r²SCAN predicts that the (010) surface plane of Ga4Zn2Cu6Hf [Immm] (remark: on the HfZn2Ga2 side of (010), with the saddle 0.09 eV below the gas) has a r2SCAN E_act for surface dissociation of NH3 (gas-phase initial state) of 0.00 eV.